At the DFT-r2SCAN level, ScInS$_{2}$ (P6$_{3}$/mmc) shows a cell volume of 180.2 Å³, a number of atoms in the cell of 8 and a volume per atom of 22.52 Å³.
According to DFT-HSE06, β-SrCN2 (R-3m) has a cell volume (hexagonal axes, 12 atoms) of 207.4 Å³.
At the DFT-r2SCAN level, La$_{2}$MgO$_{2}$ (I4/mmm) shows a cell volume of 255.5 Å³, a number of formula units Z of 2 and a volume per atom of 25.55 Å³.
According to DFT-PBEsol, Co2NiIn (P4/mmm) has a cell volume of 50.30 Å³ and a number of atoms in the cell of 4.
At the DFT-r2SCAN level, NaNbSi$_{2}$O$_{6}$ (C2/c) shows a cell volume (Z = 4) of 441.2 Å³.
According to vdW-DF-cx, Tm$_{3}$W$_{2}$O$_{3}$S$_{4}$Cl$_{3}$ (P3) has a cell volume (Z = 2) of 567.9 Å³ and a volume per atom of 18.93 Å³.
According to DFT-r2SCAN, MnScInAlO$_{6}$ (P31m) has a cell volume of 326.1 Å³, a number of atoms in the cell of 30 and a volume per atom of 10.87 Å³.
According to r2SCAN+rVV10, BiSb$_{3}$STe$_{5}$ (R3m) has a cell volume (hexagonal axes, Z = 3) of 948.6 Å³.
At the DFT-PBEsol level, Ga$_{5}$Al$_{3}$TiO$_{14}$ (P1) shows a cell volume of 217.1 Å³, a number of atoms in the cell of 23 and a volume per atom of 9.440 Å³.
According to DFT-r2SCAN, AgZnPS$_{2}$O$_{2}$ (C2) has a cell volume (14 atoms) of 250.0 Å³ and a volume per atom of 17.86 Å³.
According to DFT-r2SCAN, K$_{3}$Ca$_{2}$MnBi$_{3}$ (P4/nmm) has a cell volume of 675.4 Å³ and a number of atoms in the cell of 18.
At the DFT-PBE level, perovskite Ti$_{3}$AlC shows a cell volume (5 atoms) of 73.24 Å³.
At the PET-MAD-S 1.6 (machine-learned potential) level, TaSi (Cmmm) shows a cell volume (4 atoms) of 62.86 Å³ and a volume per atom of 15.72 Å³.
At the DFT-r2SCAN level, TbRhPb (P-62m) shows a cell volume of 196.5 Å³ and a number of formula units Z of 3.
According to DFT-PBEsol, Ca$_{2}$Ag$_{8}$BiSb (P$\bar{4}$m2) has a cell volume (12 atoms) of 245.5 Å³.
According to DFT-PBE, 2H-CuInO2 (P63/mmc) has a cell volume (8 atoms) of 114.2 Å³.
At the DFT-r2SCAN level, In$_{3}$C$_{2}$ (P2/m) shows a cell volume of 1591 Å³ and a number of atoms in the cell of 80.
At the PET-MAD-S 1.6 (machine-learned potential) level, ZrW$_{2}$O$_{8}$ (C2/c) shows a cell volume (44 atoms) of 561.5 Å³.
According to DFT-r2SCAN, Mg2BeTeO6 (Pnma) has a cell volume of 398.8 Å³ and a number of atoms in the cell of 40.
At the DFT-PBE level, HfW$_{2}$N$_{3}$ (P$\bar{3}$m1) shows a cell volume (6 atoms) of 64.39 Å³ and a volume per atom of 10.73 Å³.
According to B1WC, Ag2ZnGeS2Se2 (Fmm2) has a cell volume of 716.7 Å³ and a number of formula units Z of 4.
At the DFT-PBEsol level, triclinic ZnGa2SeSTe2 (P1, triclinic) shows a cell volume of 180.6 Å³ and a number of formula units Z of 1.
According to GFN1-xTB (tight binding), TiMoS$_{3}$Se (P3m1) (remark: doubtful: it relaxed to a cell whose proportions differ from the given one's by over 8%) has a cell volume of 108.3 Å³, a number of atoms in the cell of 6 and a volume per atom of 18.05 Å³.
At the optB86b-vdW level, PbHgSe$_{2}$ (P3m1) shows a cell volume (Z = 1) of 120.0 Å³ and a volume per atom of 29.99 Å³.